Calculated properties

| Formula | Symmetry | Method | Result |
|---|---|---|---|
| LiMn4O8 | R-3m | PET-OMat-S (machine-learned potential) | volume of the conventional unit cell (hexagonal axes, Z = 3) 449.7 Å³ |
| HgCd2S2Te | P3m1, No. 156 | PET-MAD-S 1.6 (machine-learned potential) | unit cell volume (Z = 2) 342.9 Å³ |
| LaPdGe | Pnma | r²SCAN | cell volume V 265.8 Å³; number of atoms in the cell 12 |
| PdCl2 | Imma, No. 74 | r²SCAN+rVV10 | cell volume V (Z = 12) 792.4 Å³ |
| Ti2AuZn | I4/mmm, No. 139 | GGA-PBEsol | volume of the conventional unit cell (8 atoms) 124.1 Å³ |
| CaIrGe2 | R-3m | HSE12s | unit cell volume (hexagonal axes, 12 atoms) 233.9 Å³; volume per atom 19.49 Å³ |
| YB6 | Pm-3m, No. 221 | GGA-PBE | conventional cell volume (7 atoms) 68.66 Å³; volume per atom 9.809 Å³ |
| Ga3AlAs2PSb | Pm, No. 6 | GGA-PBEsol | unit cell volume 187.1 Å³; number of formula units Z 1 |